Computed values

YPd₆Cu₅ (Cmmm, #65) by r2SCAN => interband contribution to ε_2 at 3 eV 14, interband contribution to ε_2 at 5 eV 6.4
Rb₃BP₂ (C2/c, #15), at T = 300 K by r2SCAN+rVV10 => a-axis lattice thermal conductivity 0.84 W/(m K), lattice thermal conductivity κ_l in the b direction 0.57 W/(m K), κ_lat (c axis) 0.82 W/(m K)
Ca₃Cr₂O₇ (I4/mmm, #139) by HSE06 => calculated E_g 2.31 eV
tetragonal TaNi₃ by r2SCAN => density of states at the Fermi energy 0.36 per eV per atom
Ce₂Ac₂O₇ (Fd-3m, #227), at T = 300 K by r2SCAN => median mean free path of heat-carrying phonons 67 nm, median group speed of heat-conducting phonon modes 2.6 km/s, thermal-conductivity-weighted median phonon lifetime 18 ps
Cd₄Te₃Se (Pmm2, #25), at T = 300 K by r2SCAN+rVV10 => cubic anharmonic force as a percentage of the harmonic force at classical thermal displacements 24, Γ_4ph as a percentage of Γ_total for heat-carrying phonons 29, percentage contribution of tunneling to thermal conductivity 3
NiFe2O4 (I212121) by HSE06 => calculated E_g^dir 3.25 eV, density 5.34 g/cm³, signed distance to the hull of all other phases (positive above) 19 meV atom⁻¹ [lab value: NiFe2O4 (spinel, Fd-3m): density 5.38 g/cm³ (X-ray density)]
KTaBr₃Cl₃ (R3m, #160) by r2SCAN+rVV10 => effective mass of holes in the a–b plane 1.3 mₑ, hole effective mass along c 3.5 mₑ
Ba₂MgZn₇ (P-4m2, #115) by r2SCAN => electric field gradient V_zz at Ba -1.07 ×10²¹ V/m², asymmetry parameter of the electric field gradient at Ba 0.09, magnitude of the Ba quadrupole coupling constant 6.11 MHz, highest Ba NQR frequency 3.06 MHz, electric field gradient V_zz at Mg -0.47 ×10²¹ V/m², asymmetry parameter of the electric field gradient at Mg 0.00
Sr2RhPd3Ge4 (P-4m2) by r2SCAN => number of 4p electrons per germanium atom in filled states 3.0, normalized first moment of the occupied Ge 4p projected density of states about E_F -3.16 eV
Fm-3m ScN(100)/Fd-3m Ag₂MoO₄(110) interface by r2SCAN+rVV10 with HSE06 band edges => E_v(ScN) - E_v(Ag₂MoO₄) 1.38 eV, E_c(ScN) - E_c(Ag₂MoO₄) -1.19 eV
Sc3HfN4 (Pm-3m) by r2SCAN => V/N 11.4 Å3/atom
C6H8N10S2Zn (P-1) by r2SCAN+rVV10 shifted to the HSE06 gap => principal refractive index at 589 nm (34° from a) 1.70, refractive index at 589 nm for light polarized at 23° to b 1.96, refractive index at 589 nm at 25° to the c axis 2.00
LiThNS (R-3m) by r2SCAN (remark: without LO-TO splitting) => highest-frequency Γ mode without LO–TO splitting 571 cm^-1
ScHf2Pd3 (P4/mmm) by r2SCAN => reflectivity for light of wavelength 450 nm 21 %, reflectivity for light of wavelength 550 nm 50 %, reflectivity for light of wavelength 633 nm 62 %, reflectivity for light of wavelength 650 nm 64 %
cubic Ca₂Ge, Cr on the Ca site (Cr_Ca), optimal growth conditions for forming the defect by r2SCAN with HSE06 band edges => E_form at the VBM (q = +3) 1.53 eV, E_form at the VBM (q = +2) 1.22 eV, E_form at the VBM (q = +1) 1.36 eV, E_form at the VBM (q = 0) 1.77 eV, E_form at the VBM (q = -1) 2.47 eV
CaHOAt (010) surface (C2/m, #12), film thickness 6.2 Å by r2SCAN => calculated E_g^dir 3.850 eV
CrNi₁₄Cu (P4/mmm, #123), neutral Ni monovacancy (V_Ni) (site 5 of 5), 32-atom host supercell, chemical potentials taken from the elemental phases by PET-OMat-S (machine-learned potential) => formation energy E_f 1.62 eV
Ti₂TaBi (P4/mmm, #123) by r2SCAN => K_0 131 GPa
Sr₆Y₂Al₄O₁₅ (C2, #5), holes by HSE06 + SOC (remark: The holes are so heavy that they may hop rather than move in bands, which the calculation assumes) => (PF/τ)_max (300 K) 4.1 ×10¹⁰ W/(m K² s), (PF/τ)_max (600 K) 5.1 ×10¹⁰ W/(m K² s), (PF/τ)_max (900 K) 5.5 ×10¹⁰ W/(m K² s)
LaAlGe2 (P-3m1) by r2SCAN => shortest Ge–Ge distance 2.50 Å, nearest-neighbour Al–Ge distance 2.57 Å, nearest-neighbour La–Ge distance 3.18 Å
C₁₇H₁₂N₂ (P-1, #2) by r2SCAN+rVV10 => avg. Bader vol. (C) 9.7 Å^3, avg. Bader vol. (H) 6.8 Å^3, avg. Bader vol. (N) 22.8 Å^3
Ni₁₂Sn₃Bi (P4/mmm, #123) by r2SCAN => number of 3d electrons per nickel atom in filled states 8.9, normalized first moment of the occupied Ni 3d projected density of states about E_F -1.85 eV, number of 5s electrons per tin atom in filled states 1.5, normalized first moment of the occupied Sn 5s projected density of states about E_F -8.64 eV, number of 5p electrons per tin atom in filled states 2.9, normalized first moment of the occupied Sn 5p projected density of states about E_F -4.63 eV
Ta₃ReS₆Se₂ (Imm2, #44) by r2SCAN+D3(BJ) => longest Ta–X distance (X = first-shell neighbor) 2.571 Å
Fe₂Ge₃O₈ (C2/m, #12), at T = 300 K by r2SCAN+U => 50% quantile of the κ_L-weighted phonon frequency distribution for a 100 nm grain size 92 cm^-1, 90% quantile of the κ_L-weighted phonon frequency distribution for a 100 nm grain size 267 cm^-1
Na₂OsF₆ (P-31m, #162) by r2SCAN => avg. Bader charge (Na) 0.91 e, avg. Bader charge (Os) 2.37 e, avg. Bader charge (F) -0.70 e
CrP₃O₉ (P2₁/c, #14) by r2SCAN+U and HSE06 => frequency of the most intense IR-active phonon 965 cm^-1, IR intensity of the most intense mode 1741 km/mol, total intensity of the IR-active modes 11445 km/mol, highest polar longitudinal optical phonon frequency 1342 cm^-1
CsK₂LiCl₄ (Cmcm, #63) by r2SCAN+rVV10 shifted to the HSE06 gap => refractive index in the long-wavelength limit 1.57, high-frequency dielectric constant ε_∞ 2.46, refractive index at a wavelength of 589 nm 1.58, long-wavelength birefringence 0.006, refractive-index anisotropy at 589 nm 0.006, Abbe number V_d 51
Be2V2O7 (C2/c) by r2SCAN => energy above the hull (EAH) 39 meV atom⁻¹, cohesive energy (E_coh) 5.97 eV atom⁻¹, density 3.04 g/cm³
MgBeGe2P4 (I-4), +1% biaxial strain in the (110) plane by PET-OMAD-S (machine-learned potential) => V/N 19.8 Å3/atom
Co₂P₂O₇ (P-1, #2) by r2SCAN+U => m_e* at 8° from the (100) plane normal 20 mₑ, electron mass 18° off the c-axis 27 mₑ
Pb5(PO4)3Cl (P63/m), (10-12) surface, ending in O (out of Pb2O) over O (out of Pb2O2), O, half a plane of Pb2P2O2, Pb2O (out of Pb2O2), 2 Pb (out of Pb2O) and O by r2SCAN => shift of the outer O atoms toward the vacuum, relative to the slab midplane -0.12 Å